{"formula": "Zr3Sn3N8", "sg": "R3", "xc": "PET-OMAD-S (machine-learned potential)", "cell volume V (hexagonal axes) [Å³]": 644.4, "number of atoms in the cell": 42}
{"formula": "H4 Hf1 Ti1", "sg": "P4/mmm, tetragonal", "xc": "PBEsol", "cell volume V [Å³]": 46.49, "number of formula units Z": 1, "volume per atom [Å³]": 7.749}
{"formula": "Bi1 Br1 O2 Pb1", "sg": "Cmcm, orthorhombic", "xc": "r2SCAN", "cell volume V (Z = 4) [Å³]": 418.0}
{"formula": "Ag1 Al2 Ni1", "sg": "R-3m, rhombohedral", "xc": "PBEsol", "cell volume V (hexagonal axes, 12 atoms) [Å³]": 169.9}
{"formula": "As2 Co2 O8 Sr1", "sg": "P-3, trigonal", "xc": "r²SCAN+U", "cell volume V (Z = 1) [Å³]": 203.5}
{"formula": "Ga1 Te1", "sg": "R3m, rhombohedral", "xc": "PET-OMat-S+D3(BJ) (machine-learned potential)", "cell volume V (hexagonal axes, 12 atoms) [Å³]": 357.2}
{"formula": "Pt1 Ru1", "sg": "R-3m, rhombohedral", "xc": "r2SCAN", "cell volume V (hexagonal axes, Z = 3) [Å³]": 86.54, "volume per atom [Å³]": 14.42}
{"formula": "In3 Ti7", "sg": "C2/m, monoclinic", "xc": "r2SCAN", "cell volume V [Å³]": 370.4, "number of formula units Z": 2}
{"formula": "B1 C1 Nb1 Sc1", "sg": "Cmcm, orthorhombic", "xc": "r2SCAN", "cell volume V (Z = 4) [Å³]": 196.5}
{"formula": "Cu2 K2 S4 Th1", "sg": "C2/m, monoclinic", "xc": "N12", "cell volume V [Å³]": 404.4, "number of atoms in the cell": 18}
{"formula": "Bi1 Li2 Nb1 O6", "sg": "R-3, rhombohedral", "xc": "PET-OMAD-S (machine-learned potential)", "cell volume V (hexagonal axes, 30 atoms) [Å³]": 336.4}
{"formula": "Al1 O6 Sc1 Y2", "sg": "P2_1/c, monoclinic", "xc": "HSE06", "cell volume V (20 atoms) [Å³]": 223.0}
{"formula": "Ti", "sg": "P6/mmm, hexagonal", "xc": "AM05", "cell volume V [Å³]": 49.26, "number of atoms in the cell": 3, "volume per atom [Å³]": 16.42}
{"formula": "Au1 In1", "sg": "R-3m, rhombohedral", "xc": "PBEsol", "cell volume V (hexagonal axes) [Å³]": 129.4, "number of atoms in the cell": 6}
{"formula": "CuGaS2", "sg": "P3m1", "xc": "MACE-MPA-0 (machine-learned potential)", "cell volume V (Z = 1) [Å³]": 77.36}
{"formula": "Au1 Ir2 Zn3", "sg": "P2/m, monoclinic", "xc": "vdW-DF-C09", "cell volume V (Z = 1) [Å³]": 84.23, "volume per atom [Å³]": 14.04}